Crystal & Space group & Method & Result \\
\hline
CuAlBr$_4$ & P$\bar{4}$2c, no. 112 & r2SCAN & high-frequency relative permittivity 3.35; min. optical phonon freq. 44 cm-1; highest Γ-point phonon frequency including LO–TO splitting 410 cm-1; ν(Cu) with the other atoms fixed 106 cm-1 \\
NaSH & P63mc & r2SCAN & high-frequency relative permittivity 2.53 \\
MgBe$_2$Cl$_6$ & P2$_1$/c, no. 14 & r2SCAN & high-frequency relative permittivity 2.80 \\
KTlSe & P4/nmm & r2SCAN & high-frequency relative permittivity 5.85; wavenumber of the lowest optical phonon at the Γ point 14 cm-1; highest Γ-point phonon frequency including LO–TO splitting 197 cm-1; average polar-mode frequency ⟨ω⟩ 29 cm-1 \\
KAuTe & Cmcm, no. 63 & r2SCAN & high-frequency relative permittivity 5.24 \\
ScGaO3 & P63cm & r2SCAN & high-frequency relative permittivity 4.17; wavenumber of the lowest optical phonon at the Γ point 115 cm-1; highest Γ-point phonon frequency including LO–TO splitting 734 cm-1 \\
NaHSO$_4$·H$_2$O & Cc, no. 9 & r2SCAN & high-frequency relative permittivity 2.14; wavenumber of the lowest optical phonon at the Γ point 60 cm-1; highest Γ-point phonon frequency including LO–TO splitting 3634 cm-1; average polar-mode frequency ⟨ω⟩ 172 cm-1 \\
NaSnP & P6$_3$mc, no. 186 & r2SCAN & high-frequency relative permittivity 8.98; min. optical phonon freq. 37 cm-1; highest Γ-point phonon frequency including LO–TO splitting 323 cm-1; ν(Na) for oscillation in unison with its own images 129 cm-1 \\
K$_4$HgP$_2$ & R$\bar{3}$m, no. 166 & r2SCAN & high-frequency relative permittivity 4.45 \\
Ti$_2$O$_3$(CNO)$_2$ & Cm, no. 8 & r2SCAN & high-frequency relative permittivity 4.73 \\
SiTeO$_4$ & Pnma, no. 62 & HSE06 & high-frequency relative permittivity 2.97; wavenumber of the lowest optical phonon at the Γ point 47 cm-1; highest Γ-point phonon frequency including LO–TO splitting 1101 cm-1 \\
MgBe$_2$P$_2$ & P$\bar{3}$m1, no. 164 & r2SCAN & high-frequency relative permittivity 8.63 \\